| Crystal | Space group | Functional | Result |
|---|---|---|---|
| C6H5N3OS | P21, No. 4 | r2SCAN+rVV10 | mean Bader basin volume (C) 8.3 Å³; mean Bader basin volume (H) 5.7 Å³; mean Bader basin volume (O) 17.6 Å³; mean Bader basin volume (N) 14.6 Å³; mean Bader basin volume (S) 20.6 Å³ |
| ScFe4B2 | Cmmm, No. 65 | DFT (r2SCAN) | site moments (Sc) -0.19 μB; site moments (B) -0.10 μB |
| barium tin oxide (BaSnO3) | Pnma, No. 62 | DFT (r2SCAN) | elastic constant (C44) 49.7 GPa; elastic constant (C55) 15.0 GPa; elastic constant (C66) 14.2 GPa |
| Ti2PdAu | P4/mmm, No. 123 | DFT (r2SCAN) | states at the Fermi level per eV per atom of its element (Ti 3d) 1.15; states at the Fermi level per eV per atom of its element (Pd 4d) 0.22; states at the Fermi level per eV per atom of its element (Au 5d) 0.16 |
| La3NPBi | P21/m, No. 11 | vdW-DF-cx | calculated band gap 0.00 eV |
| TiNbVW | F-43m, No. 216 | DFT (r2SCAN) | volume 16.2 Å³/atom |
| Rb3PdH5 | P4/mbm | hybrid DFT (HSE06) | calculated least direct gap 3.82 eV; calculated band gap with spin-orbit coupling 3.78 eV |
| Rh3Ir2Pt | P4/mmm, No. 123 | DFT (r2SCAN) | mean Bader basin volume (Rh) 13.1 Å³; mean Bader basin volume (Ir) 14.8 Å³; mean Bader basin volume (Pt) 15.8 Å³ |